Calculated properties

When Al8CoCr2Fe [I4/mmm, tetragonal] is calculated with PBEsol (remark: not the ground state), the bulk modulus B is 138 GPa.

We ran r2SCAN on B2BaBe2F2O6Zn [P-3, trigonal] and found that its bulk modulus B is 109 GPa.